PBE gives potassium aurate in No. 47 a unit cell volume of 67.88 Å³ and a number of atoms in the cell of 4.